Simulation summary

Sr<sub>4</sub>GeBr<sub>4</sub> (space group P-43m, #215) by PBEsol -> cell volume V (9 atoms) 358.0 Å³, volume per atom 39.77 Å³
AlPSe<sub>2</sub>S<sub>2</sub> (space group P222, #16) by HSE06 -> volume of the unit cell 408.1 Å³, number of atoms in the cell 12
AlB<sub>3</sub>As<sub>4</sub> (space group Pmm2, #25) by GFN1-xTB (tight binding) -> volume of the unit cell (Z = 2) 284.6 Å³
V<sub>2</sub>FeC<sub>2</sub> (space group I4/mmm, #139) by r2SCAN -> cell volume V (10 atoms) 99.00 Å³, volume per atom 9.900 Å³
charge-disproportionated CaFeO<sub>3</sub> by PBE0 -> unit cell volume (Z = 4) 211.6 Å³, volume per atom 10.58 Å³
CsCl-type MnHg (space group Pm-3m) by MS2 (remark: not the ground state) -> cell volume V (2 atoms) 35.48 Å³, volume per atom 17.74 Å³
Er<sub>3</sub>InO (space group Pm-3m, #221) by mBEEF -> unit-cell volume (5 atoms) 109.7 Å³
ordered InAs<sub>0.6</sub>Sb<sub>0.4</sub> (space group Cm, #8) by PET-MAD-S 1.6 (machine-learned potential) -> volume of the unit cell (20 atoms) 617.5 Å³
KIn(TeO3)2 (space group Pnma) by LAK -> cell volume 670.4 Å³, number of formula units Z 4
Sr2MnTeO6 (space group I4/m) by PET-OMat-S (machine-learned potential) (remark: not the ground state) -> volume of the unit cell 270.0 Å³, number of formula units Z 2, volume per atom 13.50 Å³
SrCu<sub>3</sub>Ga<sub>2</sub> (space group Cmcm, #63) by r2SCAN -> cell volume 421.2 Å³, number of formula units Z 4
Sr<sub>4</sub>Cu<sub>4</sub>ScAl<sub>3</sub>N<sub>4</sub> (space group I4mm, #107) by HSE06 -> volume of the unit cell 576.9 Å³, number of formula units Z 2